compound, symmetry, theory, result
diamond-cubic germanium, -, PET-OMat-S (machine-learned potential), cell volume V (8 atoms) 191.9 Å³
In2Al2AsP2Sb, "Pm, monoclinic", PBEsol+D3(BJ), cell volume V (8 atoms) 197.9 Å³
CaSn4, Imma, r2SCAN, cell volume V 549.2 Å³; number of formula units Z 4
ScMoF6, "Fm-3m, cubic", r2SCAN+U, cell volume V 539.2 Å³; number of atoms in the cell 32